Formula  Symmetry  Theory  Result
Ag1 Sr4  I4/m  r²SCAN  cell volume (Z = 2) 450.3 Å³
Ag1 C1 N1  R3m  vdW-DF-C09  unit-cell volume (hexagonal axes) 139.3 Å³; number of atoms in the cell 9
CaPd2SnSi  I4mm  r²SCAN  volume of the conventional unit cell (Z = 2) 199.0 Å³; volume per atom 19.90 Å³
As2 Ga3 Sb1  Imm2  PET-OMat-S (machine-learned potential)  cell volume 309.4 Å³; number of atoms in the cell 12; volume per atom 25.78 Å³
Hf1 Ta1 W3  I4mm  r²SCAN  unit cell volume (Z = 2) 171.8 Å³
Ti2Pt2InSb  I-42d  r²SCAN  unit cell volume (Z = 4) 475.7 Å³
I-Cu2WS4  I-42m  HSE06+D3  cell volume 282.0 Å³; number of atoms in the cell 14
In2 Se3 Tl2  C2/m  r2SCAN+rVV10  conventional cell volume 855.7 Å³; number of formula units Z 4; volume per atom 30.56 Å³
Co2 Ni4 Sc1  I4/mmm  r²SCAN  unit cell volume (Z = 2) 169.0 Å³; volume per atom 12.07 Å³
Ni2AuSn4  R-3m  r2SCAN+rVV10  unit cell volume (hexagonal axes, 21 atoms) 408.0 Å³
Mo1 Re1 S4  P-6m2  PBEsol+D3(BJ)-ATM  volume of the conventional unit cell (Z = 1) 97.02 Å³
S2 Se3 Te3 Zn8  Pm  PBEsol  unit cell volume 376.3 Å³; number of atoms in the cell 16